Task: estimate the vdW-DF3-opt1 result for TaVMn [Imma].
Answer: unit-cell volume 164.1 Å³, number of formula units Z 4 and volume per atom 13.67 Å³